Calculated properties

[r2SCAN] SSe4Sn7Te2 in #166, in the Pb7SSe4Te2 lattice (remark: doubtful: the gap is so narrow that the bands may be crossed or inverted): calculated energy band gap = 0.02 eV